crystal & symmetry & theory & result \\
\hline
OsLaBa2O6 & Fm-3m & r²SCAN & E above hull 6 meV/atom; cohesion energy 5.99 eV atom⁻¹; mass density 7.30 g/cm^3; formation energy E_f calculated with spin–orbit coupling (SOC) -2.673 eV atom⁻¹ \\
CaV2O6 & C2/m & r²SCAN & E above hull 7 meV/atom; cohesion energy 5.97 eV atom⁻¹; mass density 3.57 g/cm^3 \\